Computed values

PET-OMat-S (machine-learned potential) gives CoNi2Ag [R-3m] a unit cell volume (hexagonal axes, 12 atoms) of 151.3 Å³.